First-principles data

According to r²SCAN, Y$_{3}$Pd$_{3}$Al$_{8}$ [C2/m] has a formation energy from the elements of -0.73 eV/atom.